Calculated properties

KAcSiS₄ [P2₁/m] was studied in HSEsol, where its cell volume equals 370.3 Å³ and its number of atoms in the cell equals 14. Within r²SCANh, Cu2SiS3 [Cmc21] is found to have a cell volume (24 atoms) of 420.5 Å³ and a volume per atom of 17.52 Å³.